Simulation summary

Ba4AgAuO6 (Cmcm) / r2SCAN meta-GGA / wavenumber of the most intense infrared band 505 cm-1 / IR intensity of the most intense mode 1076 km/mol / infrared intensity sum 6573 km/mol / ωLO,max 607 cm-1
SnCa2O4 (Pbam, no. 55) / r2SCAN meta-GGA / wavenumber of the most intense infrared band 345 cm-1 / IR intensity of the most intense mode 1634 km/mol / infrared intensity sum 4567 km/mol / ωLO,max 654 cm-1
Rb2S5 (P212121) / r2SCAN+rVV10 and r2SCAN / wavenumber of the most intense infrared band 488 cm-1 / IR intensity of the most intense mode 97.6 km/mol / infrared intensity sum 496 km/mol / ωLO,max 505 cm-1
Cs2Mg(SCN)4·2H2O (C2/c, no. 15) / r2SCAN+rVV10 and r2SCAN / wavenumber of the most intense infrared band 2125 cm-1 / IR intensity of the most intense mode 2023 km/mol / infrared intensity sum 10345 km/mol / ωLO,max 3741 cm-1
Hf2N2Se (P63/mmc, no. 194) / r2SCAN meta-GGA / wavenumber of the most intense infrared band 506 cm-1 / IR intensity of the most intense mode 4500 km/mol / infrared intensity sum 7064 km/mol / ωLO,max 665 cm-1
BaPdI4O12 (P1, no. 1) / r2SCAN meta-GGA / wavenumber of the most intense infrared band 707 cm-1 / IR intensity of the most intense mode 1761 km/mol / infrared intensity sum 9655 km/mol / ωLO,max 816 cm-1
Be2Na4K2O5 (P42/mnm, no. 136) / r2SCAN meta-GGA / wavenumber of the most intense infrared band 926 cm-1 / IR intensity of the most intense mode 1411 km/mol / infrared intensity sum 5195 km/mol / ωLO,max 1012 cm-1
La2Si3O9 (C2/m, no. 12) / r2SCAN meta-GGA / wavenumber of the most intense infrared band 753 cm-1 / IR intensity of the most intense mode 1040 km/mol / infrared intensity sum 12782 km/mol / ωLO,max 1094 cm-1
WLuO4 (P2/c, no. 13) / r2SCAN+U and HSE06 / wavenumber of the most intense infrared band 666 cm-1 / IR intensity of the most intense mode 1238 km/mol / infrared intensity sum 5811 km/mol / ωLO,max 828 cm-1
Al3YO6 (C2/c, no. 15) / r2SCAN meta-GGA / wavenumber of the most intense infrared band 738 cm-1 / IR intensity of the most intense mode 1169 km/mol / infrared intensity sum 7517 km/mol / ωLO,max 930 cm-1
W2FeYO8 (P-1, no. 2) / r2SCAN+U and HSE06 / wavenumber of the most intense infrared band 687 cm-1 / IR intensity of the most intense mode 1654 km/mol / infrared intensity sum 12499 km/mol / ωLO,max 907 cm-1
InCd2CuS4 (I-42m, no. 121) / r2SCAN meta-GGA / wavenumber of the most intense infrared band 238 cm-1 / IR intensity of the most intense mode 1097 km/mol / infrared intensity sum 2115 km/mol / ωLO,max 322 cm-1
In2BaF8 (C2/m, no. 12) / r2SCAN meta-GGA / wavenumber of the most intense infrared band 242 cm-1 / IR intensity of the most intense mode 609 km/mol / infrared intensity sum 2667 km/mol / ωLO,max 487 cm-1
CaCuMgF6 (P-31c) / r2SCAN and HSE06 / wavenumber of the most intense infrared band 387 cm-1 / IR intensity of the most intense mode 937 km/mol / infrared intensity sum 2249 km/mol / ωLO,max 558 cm-1
CsVO5P (P212121, no. 19) / r2SCAN+U and HSE06 / wavenumber of the most intense infrared band 1067 cm-1 / IR intensity of the most intense mode 987 km/mol / infrared intensity sum 5058 km/mol / ωLO,max 1169 cm-1
In2Te2Se (Cc, no. 9) / r2SCAN+rVV10 and r2SCAN / wavenumber of the most intense infrared band 145 cm-1 / IR intensity of the most intense mode 128 km/mol / infrared intensity sum 742 km/mol / ωLO,max 236 cm-1